Computed values

crystal & space group & case & method & result \\
\hline
Rb3ClBr2 & P-3m1 & on the lattice of Cs3ClBr2 & r²SCAN & lowest optical phonon at the zone centre (negative if imaginary) 31.37 cm⁻¹ \\
RbSrCdCl5 & No. 15 & - & r²SCAN+rVV10 & electrons per atom (filled shells, Rb 4p) 6.0; band centre from the valence band top (filled shells, Rb 4p) -8.24 eV; electrons per atom (filled shells, Cd 4d) 10; band centre from the valence band top (filled shells, Cd 4d) -6.34 eV; electrons per atom (filled shells, Cl 3p) 5.8; band centre from the valence band top (filled shells, Cl 3p) -0.88 eV \\
HfAt2O7 & Cmcm & - & r²SCAN & formation energy -1.3 eV per atom \\
GaIrS3 & P21/m & at 300 K & r²SCAN+rVV10 & median speed (heat carriers along the best direction) 2.4 km/s; median lifetime (heat carriers along the best direction) 31 ps \\